Calculated properties

Q: What does r2SCAN with HSE06 band edges give for silicon substituting for aluminum in TiFeIrAl (F-43m, no. 216) (in the growth that favours it most)?
A: The formation energy with Fermi level at valence band top (charge +1) is -0.27 eV and the formation energy with Fermi level at valence band top (charge 0) is 1.34 eV.